DFT results

formula, symmetry, functional, result
MnCrTi(PO4)3, R3c, r2SCAN+U, first moment of the normalized manganese partial phonon density of states 158 cm^-1; first moment of the normalized chromium partial phonon density of states 327 cm^-1; first moment of the normalized titanium partial phonon density of states 338 cm^-1; first moment of the normalized phosphorus partial phonon density of states 649 cm^-1; first moment of the normalized oxygen partial phonon density of states 513 cm^-1
strontium telluride (100)/magnesium telluride (10-10) stack, -, r2SCAN+rVV10, work of separation (WoS) 0.426 J m⁻²; shortest nearest-neighbor distance across the interface 2.88 Å; interface dipole (ID) -1.40 eV